DFT results

When Hf2WO4(PO4)2 in Pbcn is calculated with DFT-r2SCAN, the ΔE_f is -2.93 eV per atom.
We ran DFT-HSE06 on CH4Co2O7P2 in #15 and found that its computed electronic band gap is 4.45 eV.